Within DFT-PBE, TmCoIrB2 in Fdd2 is found to have a B_0 of 180 GPa.

ScNi4Rh in F-43m was studied in DFT-PBEsol, where its maximum local magnetic moment equals 0.37 μ_B, its magnetization equals 0.26 T, its abs((N_↑ − N_↓)/(N_↑ + N_↓)) at E_F equals 12 % and its energetic preference for ferromagnetism over the lowest-lying alternative ordering equals 5 meV per magnetic atom.